Computed values

When TiNb3 [Fm-3m] is calculated with r2SCAN, the unit cell volume (16 atoms) is 283.8 Å³. When CsPbSe3 [P-1] is calculated with HSE06, the cell volume is 400.0 Å³ and the number of formula units Z is 2. We ran HSE06 on Ta4GaTeSe3S4 [R3m] and found that its unit cell volume (hexagonal axes, Z = 3) is 856.1 Å³. We ran r²SCAN+D3(BJ)-ATM+SOC on HgZnTe2 [R3m] and found that its cell volume V (hexagonal axes) is 375.6 Å³ and its number of formula units Z is 3. When Mg5Co [P4/mmm] is calculated with EAM (force field) (remark: doubtful: it relaxed to a cell whose proportions differ from the given one's by over 8%), the unit-cell volume is 124.3 Å³ and the number of formula units Z is 1. We ran r²SCAN+rVV10 on Rh2Te2BrCl [Cm] and found that its unit cell volume (12 atoms) is 290.4 Å³. When CuInSiTe4 [I-4] is calculated with MS0, the unit cell volume (14 atoms) is 439.5 Å³. When RbLi2Br2Cl [Imm2] is calculated with PBEsol, the conventional cell volume (Z = 2) is 302.9 Å³. When AuCu4In [Cmmm] is calculated with PET-OMat-S (machine-learned potential), the volume of the conventional unit cell (Z = 2) is 172.7 Å³. We ran r2SCAN on HfNbSiN [R3m] and found that its cell volume V (hexagonal axes) is 173.8 Å³, its number of formula units Z is 3 and its volume per atom is 14.48 Å³. We ran r2SCAN on Y3MoN5 [P2_1/c] and found that its unit cell volume is 556.2 Å³, its number of formula units Z is 4 and its volume per atom is 15.45 Å³. We ran PBEsol on stannite CZTS and found that its conventional cell volume is 311.0 Å³, its number of atoms in the cell is 16 and its volume per atom is 19.44 Å³. When Al6PSb3As2 [Pm] is calculated with PET-OMat-S (machine-learned potential), the cell volume V is 314.7 Å³, the number of atoms in the cell is 12 and the volume per atom is 26.23 Å³. When Mn2Fe5AuN7 [R3m] is calculated with r2SCAN, the conventional cell volume (hexagonal axes, 45 atoms) is 510.8 Å³ and the volume per atom is 11.35 Å³. We ran r2SCAN on PrMn2Ge2 [I4/mmm] and found that its unit cell volume (Z = 2) is 192.7 Å³ and its volume per atom is 19.27 Å³. When SrLi2Pt [Cmcm] is calculated with PET-OMat-S (machine-learned potential), the unit cell volume is 367.1 Å³ and the number of formula units Z is 4.